{"compound": "orthorhombic EuFe2Al8", "space_group": "Pbam, no. 55", "method": "r²SCAN", "volume scaling exponent of the magnetic moment": 1.05, "bulk modulus (K) [GPa]": 91.3}
{"compound": "orthorhombic Ba3SrIn2", "space_group": "Pmc21, no. 26", "method": "r²SCAN", "volume scaling exponent of the magnetic moment": 3.28, "bulk modulus (K) [GPa]": 16.0}
{"compound": "TiCo4Ga5", "space_group": "P4/mmm", "method": "r²SCAN", "volume scaling exponent of the magnetic moment": 3.19, "bulk modulus (K) [GPa]": 162}
{"compound": "tetragonal MgCoRu2C", "space_group": "P4/mmm, no. 123", "method": "r²SCAN", "volume scaling exponent of the magnetic moment": 2.02, "bulk modulus (K) [GPa]": 203}
{"compound": "cubic CoRhZnGa", "space_group": "F-43m, no. 216", "method": "r²SCAN", "volume scaling exponent of the magnetic moment": 1.96, "bulk modulus (K) [GPa]": 171}
{"compound": "tetragonal Sc5Co4Au", "space_group": "P4/mmm, no. 123", "method": "r²SCAN", "volume scaling exponent of the magnetic moment": 1.80, "bulk modulus (K) [GPa]": 103}
{"compound": "tetragonal Ni2CoSi", "space_group": "P4/mmm, no. 123", "method": "r²SCAN", "volume scaling exponent of the magnetic moment": 1.89, "bulk modulus (K) [GPa]": 231}
{"compound": "orthorhombic CeNiSn", "space_group": "Pnma, no. 62", "method": "r²SCAN", "volume scaling exponent of the magnetic moment": 1.12, "bulk modulus (K) [GPa]": 72.2}